Computed values

* alpha-copper iodate: HSE06 free path beyond which half of the heat is carried at 300 K by the Boltzmann equation in HSE06 12.4 nm, share of the heat-carrying phonons' scattering that is by four-phonon collisions at 300 K by the Boltzmann equation in HSE06 17.4 %